DFT-PBEsol predicts that wurtzite InSb has a conventional cell volume of 138.7 Å³ and a number of atoms in the cell of 4.

AM05 gives CdZnTe2 [Amm2] a conventional cell volume of 217.3 Å³ and a number of atoms in the cell of 8.

DFT-PBEsol predicts that CdMnSi [P4/nmm] (remark: not the ground state) has a conventional cell volume (Z = 2) of 91.48 Å³.

DFT (r2SCAN) predicts that Zr3Rh5 [Cmmm] has a conventional cell volume (Z = 2) of 262.9 Å³.

DFT-PBE gives ZrVC2 [P4/mmm] a conventional cell volume (4 atoms) of 44.45 Å³.

DFT-PBE predicts that SnSiO4 [P21] has a conventional cell volume of 199.3 Å³, a number of formula units Z of 2 and a volume per atom of 16.61 Å³.

DFT (r2SCAN) gives AgSbF4 [P4/mmm] a conventional cell volume of 86.95 Å³, a number of atoms in the cell of 6 and a volume per atom of 14.49 Å³.

DFT (LDA) predicts that BiTeF [P63mc] has a conventional cell volume of 152.2 Å³ and a number of atoms in the cell of 6.

SevenNet-l3i5 (machine-learned potential) gives Mg6AgSn [P4/mmm] a conventional cell volume of 173.9 Å³ and a number of formula units Z of 1.

PET-OMat-S (machine-learned potential) predicts that Mo6IrPt [Pm-3] has a conventional cell volume (Z = 1) of 124.4 Å³.

rev-vdW-DF2 gives WMoSe4 [P-3m1] a conventional cell volume of 246.6 Å³ and a number of atoms in the cell of 12.

DFT (r2SCAN) gives MgNi2H3 [I4/mmm] a conventional cell volume (Z = 2) of 92.76 Å³.

DFT (r2SCAN) predicts that NaMgAuSnO4 [P21/c] has a conventional cell volume of 394.9 Å³ and a number of formula units Z of 4.

DFT (r2SCAN) predicts that AgCr2F7 [C2/c] has a conventional cell volume (40 atoms) of 502.0 Å³.

rev-vdW-DF2 predicts that CFN [Pmmn] has a conventional cell volume of 101.7 Å³, a number of formula units Z of 2 and a volume per atom of 16.95 Å³.

HISS predicts that rock-salt NbC [Fm-3m] has a conventional cell volume (8 atoms) of 87.53 Å³.